First-principles data

According to HSE06, a (001) slab of Ba2CuP2O8 (roughly 13 angstroms thick) (remark: not the ground state) has an E_vac − E_VBM of 6.7 eV. At the HSE06 with spin–orbit coupling level, electron transport in SrCaGaGeN in P21/m shows a Seebeck coefficient at 300 K and a carrier concentration of 1e+18 cm⁻³ of -559 μV/K, a Seebeck coefficient at 300 K and a carrier concentration of 1e+19 cm⁻³ of -362 μV/K, a Seebeck coefficient at 300 K and a carrier concentration of 1e+20 cm⁻³ of -170 μV/K and a Seebeck coefficient at 300 K and a carrier concentration of 1e+21 cm⁻³ of -42 μV/K.